formula	space group	method	remark	result
Ni12Al11Si	P3	DFT (r2SCAN)	-	G 99 GPa; E 249 GPa
Au4CuGa	Cmmm	MACE-MPA-0 (machine-learned potential)	-	lowest q = 0 optical phonon frequency ν_opt (minus sign if imaginary) 55.33 cm^-1
Pt2CuAu	C2/m	DFT (r2SCAN)	-	mean interband ε″ (800–2500 nm) 39
Ca3SnBr8	R-3m	r2SCAN+rVV10	-	volume 32.6 A^3/atom
BaIn3Ga	Cmcm	DFT (r2SCAN)	metallic, and in good metals electrons carry most of the heat	bulk modulus divided by modulus of rigidity 1.80; longitudinal acoustic velocity 3.40 km/s; transverse speed of sound 1.92 km/s; Debye-averaged speed of sound 2.14 km/s; Debye temp. 209 K; minimum lattice thermal conductivity 0.44 W/mK
MgSc2V2O8	C2	r2SCAN+U	-	magnetization M 0.15 μB/atom
BiInSe3	R3m	r2SCAN + SOC	The undoped crystal's own electrons and holes change the coefficient by 10 μV/K or more up to 10¹⁸ per cm³ at 600 K and up to 10¹⁹ at 900 K, and the second set's often at heavier doping and lower temperature too. Those values hang on the gap, and on giving electrons and holes the same relaxation time. r2SCAN usually makes a gap too narrow. HSE06 gives these bands a gap of 0.64 eV	electrical conductivity per relaxation time σ/τ of the undoped material at room temperature 5.3e-05 ×10¹⁸ per Ω m s; electrical conductivity per relaxation time σ/τ of the undoped material at 600 K 0.020 ×10¹⁸ per Ω m s; electrical conductivity per relaxation time σ/τ of the undoped material at 900 K 0.20 ×10¹⁸ per Ω m s
ZrTe3 (001) [P2_1/m]/KO (110) [Cmce] interface	-	r2SCAN+rVV10 with HSE06 band edges	this method failed a lab check: a barrier's change between two metals on one substrate	Schottky barrier to the conduction band 3.20 eV; Schottky barrier to the valence band 1.04 eV